First-principles data

Crystal; Space group; Theory; Remark; Result
monoclinic Sn₂SeS; P2₁/m; r2SCAN+rVV10; -; "cell volume 207.2 Å³; number of atoms in the cell 8; volume per atom 25.90 Å³"
rhombohedral SrNbO₃; R-3c; r2SCAN; -; "cell volume V (hexagonal axes) 393.0 Å³; number of formula units Z 6"
trigonal RbSrPuCl₆; P-31c; r2SCAN+rVV10; -; "cell volume V 621.0 Å³; number of formula units Z 2; volume per atom 34.50 Å³"
monoclinic Al₄AsPSb₂; Pm; MACE-MPA-0 (machine-learned potential); -; "unit cell volume 204.1 Å³; number of formula units Z 1"
rhombohedral Ca₂SnBr₆; R-3m; r2SCAN+rVV10; -; volume of the conventional unit cell (hexagonal axes, Z = 3) 883.2 Å³
orthorhombic Pt₂Cu₃Ni₃; Fmmm; HSE06; doubtful; unit-cell volume (32 atoms) 411.0 Å³
rhombohedral Na₂InBiI₆; R3; r2SCAN; -; "volume of the conventional unit cell (hexagonal axes, Z = 3) 1257 Å³; volume per atom 41.89 Å³"
Ge; Cmcm; LDA; -; unit cell volume (8 atoms) 174.6 Å³
gray selenium; -; vdW-DF2; -; "cell volume 93.51 Å³; number of atoms in the cell 3"
monoclinic Ag₂Al; C2/m; HSE06; -; cell volume (12 atoms) 202.5 Å³
GeSi3C3Sn; P3m1; rVV10; -; "conventional cell volume 117.4 Å³; number of atoms in the cell 8"
orthorhombic oxygen (O); Cmcm; r2SCAN+D4; -; "unit cell volume (8 atoms) 92.62 Å³; volume per atom 11.58 Å³"